Calculated properties

Compound & Space group & Functional & Constant-volume heat capacity (Cv, 50 K) [J/(mol K)] & Constant-volume heat capacity (Cv, 100 K) [J/(mol K)] & Constant-volume heat capacity (Cv, 200 K) [J/(mol K)] & Constant-volume heat capacity (Cv, 298 K) [J/(mol K)] & Constant-volume heat capacity (Cv, 600 K) [J/(mol K)] & Constant-volume heat capacity (Cv, 1000 K) [J/(mol K)] \\
\hline
V4S9Br4 & P4/nmm & r²SCAN+rVV10 & 95 & 211 & 328 & 372 & 410 & 418 \\